Simulation summary

SnF4 (I4/mmm, #139), sheet, N = 2 layers; PET-MAD-S 1.6+D3(BJ) (machine-learned potential); cleavage energy 0.5 J/m2
TiPBr (P3m1, #156), sheet, N = 5 layers; rVV10; cleavage energy 0.5 J/m2
ZrSSe (P3m1, #156), sheet, N = 2 layers; vdW-DF-C09; cleavage energy 0.5 J/m2
ordered Mg0.5Zn0.5I2 (P2/m, #10), sheet, N = 2 layers; PBE+D3(BJ); cleavage energy 0.2 J/m2
C (R-3m), sheet, 2 layers; optB88-vdW (remark: doubtful: the cell's symmetry or starting geometry may have kept it from a lower structure); cleavage energy 0.5 J/m2
NiTe (R-3m, #166), sheet, 1-layer; PBE+D3(BJ); cleavage energy 0.9 J/m2
SnCuO2 (P4mm, #99), sheet, 1-layer; PBE+D3(BJ); cleavage energy 0.4 J/m2
WSSe (R3m, #160), sheet, N = 2 layers; PET-OMat-S+D3(BJ) (machine-learned potential); cleavage energy 0.6 J/m2